Simulation summary

## Rb4Zr5O12 [R-3]
r2SCAN+rVV10 results
magnetic moment per formula unit: 0.00 μB

## orthorhombic PdNi3 [Cmmm]
DFT (PBE) results
remark: another spin order may be lower
magnetic moment per formula unit: 2.29 μB

## trigonal NaPd2Se3 [P-3m1]
r2SCAN+rVV10 results
magnetic moment per formula unit: 0.00 μB

## tetragonal Mn2CoFe [P4/mmm]
WC results
remark: other calculations of this phase find no net moment
magnetic moment per formula unit: 7.09 μB